Calculated properties

DFT (r2SCAN) predicts that AlBW$_2$ (space group P6$_3$/mmc) has a G-modulus of 123 GPa, an E of 310 GPa, a Poisson's ratio of 0.26, a crystal density of 12.4 g/cm^3, a modulus of hydrostatic compression of 218 GPa and an elastic anisotropy index Aᵁ of 0.80. r2SCAN with HSE06 band edges gives the point defect Va$_\text{N}$ in beta-Ca$_3$N$_2$ (remark: further charges may be stable) a no-phonon line energy for hole trapping by the defect in charge state +1 of 0.95 eV, a Franck–Condon relaxation energy on hole trapping by the +1 charge state of 0.29 eV, a mean phonon energy E$_{ph}$ for capture of a hole by the +1 charge state of 44 meV, a Huang–Rhys factor S (lower bound, hole capture, q = +1) of 6.5, a classical barrier for nonradiative hole capture in charge state +1 of 0.39 eV and an emission peak energy for radiative hole capture in charge state +1 of 0.67 eV. r2SCAN+rVV10 with HSE06 band edges gives MgF$_2$ (110) on a Ca$_3$PN (110) substrate a valence band lineup (MgF$_2$ measured from Ca$_3$PN) of -7.26 eV and a conduction band lineup (MgF$_2$ measured from Ca$_3$PN) of 0.76 eV. r2SCAN+rVV10 gives Ba$_4$HgI$_2$Pt (space group P2/m) a theoretical VBM–CBM gap of 0.0 eV.